Computed values

Task: estimate the r2SCAN+D3(BJ)-ATM result for Li4Zn4As3P [Cm].
Answer: unit cell volume 381.3 Å³, number of atoms in the cell 24 and volume per atom 15.89 Å³